Computed values

In2Ca2SrGe (Cmcm); r2SCAN meta-GGA; R(450 nm): 48 %; R(550 nm): 46 %; R(633 nm): 48 %; R(650 nm): 48 %
InZn2Hf2 (Cmmm); r2SCAN meta-GGA; R(450 nm): 52 %; R(550 nm): 51 %; R(633 nm): 52 %; R(650 nm): 52 %
IrTeSe (P3m1); r2SCAN+rVV10; R(450 nm): 43 %; R(550 nm): 39 %; R(633 nm): 39 %; R(650 nm): 42 %
Cu2SrAs2 (P4/nmm); r2SCAN meta-GGA; R(450 nm): 38 %; R(550 nm): 28 %; R(633 nm): 33 %; R(650 nm): 37 %
NiMg4La (Pmma); r2SCAN meta-GGA; R(450 nm): 61 %; R(550 nm): 61 %; R(633 nm): 65 %; R(650 nm): 66 %
La2Pd3Si (Pmm2); r2SCAN meta-GGA; R(450 nm): 47 %; R(550 nm): 48 %; R(633 nm): 56 %; R(650 nm): 57 %
GaZn7 (Fm-3m); r2SCAN meta-GGA; R(450 nm): 72 %; R(550 nm): 89 %; R(633 nm): 95 %; R(650 nm): 96 %
Sn2Pt2Sr (P4/nmm); r2SCAN meta-GGA; R(450 nm): 51 %; R(550 nm): 64 %; R(633 nm): 66 %; R(650 nm): 66 %
Al3Pd4Ge (R3); r2SCAN meta-GGA; R(450 nm): 48 %; R(550 nm): 58 %; R(633 nm): 58 %; R(650 nm): 56 %
ZnRh3Ta2 (P-3m1); r2SCAN meta-GGA; R(450 nm): 51 %; R(550 nm): 47 %; R(633 nm): 50 %; R(650 nm): 51 %
SnAu2Ca3 (P4/mmm); r2SCAN meta-GGA; R(450 nm): 47 %; R(550 nm): 55 %; R(633 nm): 72 %; R(650 nm): 73 %
SnIn3Mg3 (P63/m); r2SCAN meta-GGA; R(450 nm): 90 %; R(550 nm): 90 %; R(633 nm): 90 %; R(650 nm): 90 %
GaBa (Pnma); r2SCAN meta-GGA; R(450 nm): 53 %; R(550 nm): 52 %; R(633 nm): 50 %; R(650 nm): 49 %
CaMgCu2 (Pnma); r2SCAN meta-GGA; R(450 nm): 65 %; R(550 nm): 76 %; R(633 nm): 81 %; R(650 nm): 81 %
OsDyB4 (Pbam); r2SCAN meta-GGA; R(450 nm): 42 %; R(550 nm): 39 %; R(633 nm): 39 %; R(650 nm): 38 %
SnInHf4C2 (P-6m2); r2SCAN meta-GGA; R(450 nm): 47 %; R(550 nm): 47 %; R(633 nm): 51 %; R(650 nm): 52 %
Pt4Y (Imma); r2SCAN meta-GGA; R(450 nm): 57 %; R(550 nm): 59 %; R(633 nm): 62 %; R(650 nm): 62 %
NiCa3Si3 (C2/m); r2SCAN meta-GGA; R(450 nm): 43 %; R(550 nm): 43 %; R(633 nm): 42 %; R(650 nm): 41 %
LiBaGe2 (Pnma); r2SCAN meta-GGA; R(450 nm): 40 %; R(550 nm): 34 %; R(633 nm): 33 %; R(650 nm): 33 %
SrLaPtAu (Amm2); r2SCAN meta-GGA; R(450 nm): 45 %; R(550 nm): 38 %; R(633 nm): 34 %; R(650 nm): 36 %
Sn2CoZr6 (P-62m); r2SCAN meta-GGA; R(450 nm): 45 %; R(550 nm): 48 %; R(633 nm): 52 %; R(650 nm): 53 %
ScMnBa2O6 (Fm-3m); r2SCAN+U; R(450 nm): 19 %; R(550 nm): 14 %; R(633 nm): 13 %; R(650 nm): 12 %
HfZr4Rh (C2/m); r2SCAN meta-GGA; R(450 nm): 53 %; R(550 nm): 57 %; R(633 nm): 60 %; R(650 nm): 61 %
Rh6BSb2 (C2/m); r2SCAN meta-GGA; R(450 nm): 59 %; R(550 nm): 64 %; R(633 nm): 67 %; R(650 nm): 67 %